Simulation summary

DFT (r2SCAN) predicts that WPt5 (space group P-62m) has a field gradient Vzz (W) of 4.31 ×10²¹ V/m² and a field gradient's asymmetry (W) of 0.00.
DFT (r2SCAN) gives SrAg9Zn3 (space group C2/m) a permittivity at 633 nm (ε1) of -19 and a permittivity at 633 nm (ε2) of 11.
DFT (r2SCAN) predicts that Eu2VO4 (space group I4/mmm) (remark: the magnetic order is undecided) has a largest atomic moment of 6.47 μB, a magnetisation of 0.00 T, a size of the spin polarisation at Fermi level of 0.00 % and a lead of parallel spins over the best other order of -1 meV per magnetic atom.
DFT (r2SCAN) gives Zn2GaAl (space group C2/m) an elastic constant (C44) of 23.0 GPa, an elastic constant (C55) of 29.8 GPa, an elastic constant (C66) of 45.8 GPa, an elastic constant (C15) of -12.9 GPa, an elastic constant (C25) of -14.3 GPa and an elastic constant (C35) of 27.7 GPa.
DFT (r2SCAN) predicts that columbite-type MgNb2O6 has a lattice thermal conductivity along a at 300 K by the Boltzmann equation in r2SCAN of 5.24 W/(m K), a lattice thermal conductivity along b at 300 K by the Boltzmann equation in r2SCAN of 4.95 W/(m K), a lattice thermal conductivity along c at 300 K by the Boltzmann equation in r2SCAN of 8.18 W/(m K), a free path beyond which half of the heat is carried at 300 K by the Boltzmann equation in r2SCAN of 36.5 nm, a mean lattice thermal conductivity with one isotope of each element at 300 K by the Boltzmann equation in r2SCAN of 6.17 W/(m K) and a share of the heat-carrying phonons' scattering that is by four-phonon collisions at 300 K by the Boltzmann equation in r2SCAN of 3.4 %.
r²SCAN shifted to the HSE06 gap gives CuWO4 (space group P21/c) a calculated onset above band gap of 0.10 eV, an onset of direct absorption at 10 per μm of 2.60 eV, a direct absorption at 589 nm of 0.00 per μm and an efficiency of an ideal solar cell 0.5 μm thick by direct absorption of 15.6 %.
DFT (r2SCAN) gives Ti2Ni2In (space group P4/mbm) an interband ε2 (3 eV) of 14 and an interband ε2 (5 eV) of 8.6.
DFT (r2SCAN) predicts that TaNiSi (space group F-43m) (-2% biaxial strain in the (001) plane) (remark: without LO-TO splitting) has a top optical phonon of 330 cm-1.
r²SCAN+rVV10 predicts that K3SbBr6 (space group P21/c) has an energy above hull of 13 meV/atom, a cohesive energy of 2.91 eV/atom, a density of 3.45 g/cm³ and a formation energy with spin-orbit coupling of -1.460 eV/atom.
rev-vdW-DF2 predicts that V4ZrS10 (space group P-3m1) (-1% biaxial strain in the (0001) plane) has a volume of 17.5 Å³/atom.
DFT (r2SCAN) predicts that the (010) surface of Y5Ge6 (space group Cmmm) has a work function of 2.86 eV.
DFT (r2SCAN) gives La2AuAl6Si4 (space group R-3m) a plasma frequency of 3.76 eV, a rms Fermi velocity of 6.62 ×10⁵ m/s, a resistivity times mean free path of 23.8 ×10⁻¹⁶ Ω m², a lowest plasma frequency of 1.60 eV, a highest plasma frequency of 4.47 eV and a resistivity times mean free path along best axis of 17.1 ×10⁻¹⁶ Ω m².